Formula & Symmetry & Theory & Remark & Result \\
\hline
BaAgB$_{3}$S$_{6}$ & Cc, no. 9 & DFT-r2SCAN & - & elastic constant (C11) 64.5 GPa; elastic constant (C12) 29.4 GPa; elastic constant (C13) 19.7 GPa; elastic constant (C22) 68.6 GPa; elastic constant (C23) 17.3 GPa; elastic constant (C33) 21.2 GPa \\
SbO(PO$_{4}$) & C2/c, no. 15 & DFT-r2SCAN & - & elastic constant (C11) 132 GPa; elastic constant (C12) 86.0 GPa; elastic constant (C13) 60.3 GPa; elastic constant (C22) 157 GPa; elastic constant (C23) 54.0 GPa; elastic constant (C33) 244 GPa \\
KC4N3 & P-1 & DFT-r2SCAN & - & elastic constant (C24) 0.5 GPa; elastic constant (C25) -0.7 GPa; elastic constant (C26) -0.5 GPa; elastic constant (C34) 0.4 GPa; elastic constant (C35) -2.9 GPa; elastic constant (C36) 0.7 GPa \\
NH$_{4}$Y(SO$_{4}$)$_{2}$·H$_{2}$O & P2$_{1}$/c, no. 14 & DFT-r2SCAN & - & elastic constant (C44) 27.8 GPa; elastic constant (C55) 26.6 GPa; elastic constant (C66) 12.0 GPa; elastic constant (C15) 1.2 GPa; elastic constant (C25) 2.3 GPa; elastic constant (C35) 8.6 GPa \\
Ti2Pd3Cu2 & C2/m & DFT-r2SCAN & - & elastic constant (C46) 1.8 GPa \\
CaV$_{2}$Al$_{4}$ & I4/mmm, no. 139 & DFT-r2SCAN & - & elastic constant (C11) 168 GPa; elastic constant (C12) 65.5 GPa; elastic constant (C13) 40.0 GPa; elastic constant (C33) 174 GPa; elastic constant (C44) 81.7 GPa; elastic constant (C66) 83.4 GPa \\
DyIrGe & Pnma, no. 62 & DFT-r2SCAN & - & elastic constant (C44) 91.6 GPa; elastic constant (C55) 72.4 GPa; elastic constant (C66) 74.7 GPa \\
Ca$_{2}$CrO$_{3}$(PO$_{4}$) & Cm, no. 8 & r²SCAN+U & - & elastic constant (C11) 160 GPa; elastic constant (C12) 53.7 GPa; elastic constant (C13) 70.3 GPa; elastic constant (C22) 116 GPa; elastic constant (C23) 72.6 GPa; elastic constant (C33) 122 GPa \\
Ca$_{5}$ZnGa$_{2}$ & I4/mcm, no. 140 & DFT-r2SCAN & - & elastic constant (C11) 45.5 GPa; elastic constant (C12) 23.4 GPa; elastic constant (C13) 24.3 GPa; elastic constant (C33) 38.0 GPa; elastic constant (C44) 18.9 GPa; elastic constant (C66) 30.5 GPa \\
LiCaCoF$_{6}$ & C2/c, no. 15 & r²SCAN+U & elastically unstable & elastic constant (C44) 35.9 GPa; elastic constant (C55) 40.1 GPa; elastic constant (C66) 7.0 GPa; elastic constant (C15) 10.3 GPa; elastic constant (C25) -5.7 GPa; elastic constant (C35) -1.4 GPa \\
MgIn$_{2}$HfO$_{6}$ & R3, no. 146 & DFT-r2SCAN & - & elastic constant (C11) 294 GPa; elastic constant (C12) 141 GPa; elastic constant (C13) 104 GPa; elastic constant (C33) 236 GPa; elastic constant (C44) 71.2 GPa; elastic constant (C14) 11.3 GPa \\
BaSeS$_{2}$ & C2/c, no. 15 & r²SCAN+rVV10 & - & elastic constant (C46) 2.0 GPa \\
ScPt$_{2}$Si & Cmcm, no. 63 & DFT-r2SCAN & - & elastic constant (C11) 240 GPa; elastic constant (C12) 165 GPa; elastic constant (C13) 143 GPa; elastic constant (C22) 264 GPa; elastic constant (C23) 93.5 GPa; elastic constant (C33) 409 GPa \\
BaFeN$_{2}$ & C2/c, no. 15 & DFT-r2SCAN & - & elastic constant (C44) 11.8 GPa; elastic constant (C55) 40.7 GPa; elastic constant (C66) 22.9 GPa; elastic constant (C15) 16.6 GPa; elastic constant (C25) 3.9 GPa; elastic constant (C35) -34.0 GPa \\
Ta3AlC & Cmcm & DFT-r2SCAN & - & elastic constant (C11) 339 GPa; elastic constant (C12) 202 GPa; elastic constant (C13) 174 GPa; elastic constant (C22) 299 GPa; elastic constant (C23) 114 GPa; elastic constant (C33) 384 GPa \\
SrNi$_{3}$Zn$_{9}$ & C2/m, no. 12 & DFT-r2SCAN & - & elastic constant (C44) 71.7 GPa; elastic constant (C55) 22.9 GPa; elastic constant (C66) 26.8 GPa; elastic constant (C15) 4.1 GPa; elastic constant (C25) 0.8 GPa; elastic constant (C35) -4.3 GPa \\
Zr$_{2}$Fe$_{2}$Al & Immm, no. 71 & DFT-r2SCAN & - & elastic constant (C44) 39.5 GPa; elastic constant (C55) 59.4 GPa; elastic constant (C66) 77.1 GPa \\
CaMnF$_{5}$ & C2/c, no. 15 & r²SCAN+U & - & elastic constant (C44) 29.0 GPa; elastic constant (C55) 51.9 GPa; elastic constant (C66) 11.5 GPa; elastic constant (C15) 51.2 GPa; elastic constant (C25) -27.1 GPa; elastic constant (C35) -15.4 GPa \\
Y3Co2Ge4 & C2/m & DFT-r2SCAN & - & elastic constant (C44) 52.8 GPa; elastic constant (C55) 54.3 GPa; elastic constant (C66) 78.4 GPa; elastic constant (C15) 10.1 GPa; elastic constant (C25) 8.3 GPa; elastic constant (C35) -15.6 GPa \\
RuO$_{2}$ & P2$_{1}$/c, no. 14 & DFT-r2SCAN & - & elastic constant (C11) 439 GPa; elastic constant (C12) 191 GPa; elastic constant (C13) 184 GPa; elastic constant (C22) 308 GPa; elastic constant (C23) 211 GPa; elastic constant (C33) 405 GPa \\
TiCoP & Pnma, no. 62 & DFT-r2SCAN & - & elastic constant (C44) 150 GPa; elastic constant (C55) 153 GPa; elastic constant (C66) 158 GPa \\
Zr$_{7}$In$_{3}$ & C2/m, no. 12 & DFT-r2SCAN & - & elastic constant (C44) 62.0 GPa; elastic constant (C55) 27.0 GPa; elastic constant (C66) 60.0 GPa; elastic constant (C15) 15.0 GPa; elastic constant (C25) -2.3 GPa; elastic constant (C35) -12.9 GPa \\
PdSi$_{4}$P$_{4}$ & P1, no. 1 & DFT-r2SCAN & - & elastic constant (C11) 156 GPa; elastic constant (C12) 56.5 GPa; elastic constant (C13) 73.6 GPa; elastic constant (C22) 211 GPa; elastic constant (C23) 48.7 GPa; elastic constant (C33) 158 GPa \\
Ti$_{2}$AlB$_{6}$ & P6/mmm, no. 191 & DFT-r2SCAN & - & elastic constant (C11) 627 GPa; elastic constant (C12) 99.4 GPa; elastic constant (C13) 78.3 GPa; elastic constant (C33) 450 GPa; elastic constant (C44) 193 GPa \\
LiNbO3-type MnTiO$_{3}$ & - & r²SCAN+U & - & elastic constant (C11) 319 GPa; elastic constant (C12) 146 GPa; elastic constant (C13) 105 GPa; elastic constant (C33) 231 GPa; elastic constant (C44) 66.4 GPa; elastic constant (C14) 16.2 GPa \\
La$_{3}$Pd$_{4}$Sn$_{4}$ & Immm, no. 71 & DFT-r2SCAN & elastically unstable & elastic constant (C44) -1.8 GPa; elastic constant (C55) 27.2 GPa; elastic constant (C66) 25.5 GPa \\
SrZnMnF$_{6}$ & P312, no. 149 & r²SCAN+U & - & elastic constant (C11) 109 GPa; elastic constant (C12) 63.8 GPa; elastic constant (C13) 57.2 GPa; elastic constant (C33) 76.9 GPa; elastic constant (C44) 36.7 GPa; elastic constant (C15) 10.8 GPa \\
Y$_{3}$Ir$_{2}$Cu$_{2}$Si$_{4}$ & Immm, no. 71 & DFT-r2SCAN & - & elastic constant (C11) 218 GPa; elastic constant (C12) 87.3 GPa; elastic constant (C13) 85.1 GPa; elastic constant (C22) 277 GPa; elastic constant (C23) 79.7 GPa; elastic constant (C33) 249 GPa \\
Ca$_{4}$Au$_{3}$In & Pmmm, no. 47 & DFT-r2SCAN & - & elastic constant (C11) 80.2 GPa; elastic constant (C12) 34.7 GPa; elastic constant (C13) 38.5 GPa; elastic constant (C22) 87.4 GPa; elastic constant (C23) 25.7 GPa; elastic constant (C33) 90.9 GPa \\
Sr$_{2}$CdAs$_{2}$ & Cmc2$_{1}$, no. 36 & r²SCAN+rVV10 & - & elastic constant (C44) 24.3 GPa; elastic constant (C55) 34.8 GPa; elastic constant (C66) 36.1 GPa \\
Na$_{3}$CoO$_{3}$ & P-1, no. 2 & r²SCAN+U & - & elastic constant (C24) 0.9 GPa; elastic constant (C25) -1.6 GPa; elastic constant (C26) -1.9 GPa; elastic constant (C34) 4.0 GPa; elastic constant (C35) -2.5 GPa; elastic constant (C36) -6.0 GPa \\
In$_{2}$SnSe$_{3}$ & P2$_{1}$/m, no. 11 & r²SCAN+rVV10 & - & elastic constant (C44) 18.6 GPa; elastic constant (C55) 10.8 GPa; elastic constant (C66) 17.1 GPa; elastic constant (C15) -4.2 GPa; elastic constant (C25) 3.2 GPa; elastic constant (C35) 12.1 GPa \\